Computed values

| Crystal | Symmetry | Theory | Remark | Magnetic moment [μB per formula unit] |
|---|---|---|---|---|
| Fe1 Ni1 P1 | Pm | DFT (PBEsol) | another spin order may be lower | 1.12 |
| Mn5 O12 Si3 | Ia-3d | vdW-DF-cx | - | 3.0 |
| Si7C7H4 | Amm2 | r²SCAN+rVV10 | - | 0.00 |
| BaLaFeO4 | I4mm | HSE06 hybrid DFT | other calculations of this phase find no net moment | 5.00 |
| Al1 Co1 Ga1 | Cmmm | r2SCAN meta-GGA | - | 0.00 |
| Be2 C4 Si1 W2 | P3m1 | HSE06 hybrid DFT | - | 0.00 |
| Fe1 Mn1 Ni1 | Pmmm | DFT (PBEsol) | doubtful; another spin order may be lower | 2.27 |
| MoPt2Co | Cmcm | DFT (PBEsol) | other calculations of this phase find no net moment | 0.70 |
| dititanium nitride | P4/nmm | r2SCAN meta-GGA | - | 0.00 |
| copper(I) bromide | Fm-3m | DFT (PBEsol) | - | 0.00 |
| Be35PdSe36 | Cm | r2SCAN meta-GGA | - | 0.00 |
| Cr1 Mg1 Ni1 O4 | P4_122 | r²SCAN+U | the magnetic order is undecided | 0.00 |
| W2RuN | P63/mmc | r2SCAN meta-GGA | - | 0.00 |
| Fe2ReO6 | P42/mnm | r²SCAN+rVV10 | - | 0.00 |
| L10 CoPt | - | vdW-DF-C09 | - | 2.18 |
| MgCdSn2(SO4)6 | R3 | r²SCANh | - | 0.00 |
| Au1 C8 Ca2 Pt1 | P-6m2 | r2SCAN meta-GGA | - | 0.00 |
| TbCuZn | Imm2 | DFT (PBE) | 4f moments left out | 0.00 |
| Al1 Gd1 O2 | P-3 | r2SCAN meta-GGA | - | 0.00 |
| Co1 Fe1 La2 O6 | Fm-3m | r²SCAN+U | - | 0.00 |
| Co1 In4 Ni3 | Im-3m | r²SCAN+rVV10 | another spin order may be lower | 1.65 |
| O8 P2 Sr1 Th1 | P-1 | r2SCAN meta-GGA | - | 0.00 |
| cesium aluminum hydride | F-43m | r2SCAN meta-GGA | - | 0.00 |
| ThTe2Cl2 | P-1 | r²SCAN+D4 | - | 0.00 |